DFT results

MgZnHg2SeTe3 in Pmm2 by MACE-MPA-0 (machine-learned potential) => conventional cell volume 263.0 Å³, number of atoms in the cell 8
TiTaMo4 in P2/m by GGA-PBE => cell volume 97.09 Å³, number of formula units Z 1
Mg2AgN in Cmcm by r²SCAN => volume of the conventional unit cell (Z = 4) 237.9 Å³
Nb2TiMo in Cmm2 by GGA-PBEsol => unit cell volume (Z = 2) 132.5 Å³